## AuPb2Pt2Y2 (P-4m2, #115)
DFT-r2SCAN results
total spin moment per formula unit: 0.00 μB

## TiVO4 (P-421m)
r2SCAN+U results
total spin moment per formula unit: 0.00 μB

## quadruple perovskite Cr4Cu3LaO12
DFT-r2SCAN results
total spin moment per formula unit: 0.00 μB

## CoO4Pu (Cmmm, #65)
r2SCAN+U results
total spin moment per formula unit: 0.00 μB